C6H6N4O3Pb (P-1)
functional: r2SCAN+rVV10 shifted to the HSE06 gap
principal refractive index at 589 nm (40° from a): 1.76
refractive index at 589 nm at 28° to the c axis: 1.95
refractive index at 589 nm in a direction 21° from the b axis: 2.24